DFT results

According to DFT (LDA), lead monoxide (P6_3/mmc, #194) has a conventional cell volume of 65.74 Å³, a number of formula units Z of 2 and a volume per atom of 16.43 Å³.

According to DFT-PBEsol, Ba4TeS3 (Pm-3m, #221) has a volume of the conventional unit cell of 276.3 Å³ and a number of formula units Z of 1.

At the PET-OMat-S+D3(BJ) (machine-learned potential) level, WMoS3Te (Pm) shows a unit cell volume of 116.5 Å³ and a number of atoms in the cell of 6.

According to DFT-r2SCAN, ZrTaRu2 (P4/mmm, #123) has a conventional cell volume (Z = 1) of 66.12 Å³ and a volume per atom of 16.53 Å³.

According to DFT-r2SCAN, LiMnS2 (C2/m) has a cell volume V of 131.4 Å³ and a number of formula units Z of 2.

According to DFT-PBEsol, Hf4Ir3RhPt4Zn4 (P-43m) has a volume of the unit cell (16 atoms) of 248.7 Å³ and a volume per atom of 15.55 Å³.

According to DFT-PBEsol, Ag6SnSb (Pmm2, #25) has a unit cell volume of 147.1 Å³ and a number of atoms in the cell of 8.

At the DFT-r2SCAN level, Cr3S4 (Cmcm, #63) shows a unit-cell volume of 467.9 Å³ and a number of atoms in the cell of 28.

According to rMS-RPBEl, aluminium selenide (I4_1md, #109) has a unit cell volume (20 atoms) of 583.9 Å³.

At the PET-OMAD-S (machine-learned potential) level, B1 potassium bromide shows a cell volume V of 280.9 Å³, a number of atoms in the cell of 8 and a volume per atom of 35.11 Å³.

According to DFT-PBEsol, Ti3GeO8 (C2/m) has a unit-cell volume (Z = 2) of 243.3 Å³.

According to r²SCAN+rVV10, Rb4SeS (P4/mmm, #123) has a conventional cell volume of 241.2 Å³ and a number of formula units Z of 1.

According to GFN1-xTB (tight binding), δ-vanadium mononitride has a volume of the conventional unit cell of 66.65 Å³ and a number of formula units Z of 4.

At the r²SCAN+D3(BJ)-ATM level, LiLuTe2 (P-3m1, #164) shows a unit cell volume of 108.6 Å³ and a number of formula units Z of 1.

At the DFT-r2SCAN level, Zr2InB (P63/mmc) shows a unit cell volume (Z = 2) of 158.6 Å³ and a volume per atom of 19.82 Å³.

According to DFT-PBEsol, Mo3IrPtAl3 (P3) has a conventional cell volume (Z = 3) of 357.6 Å³.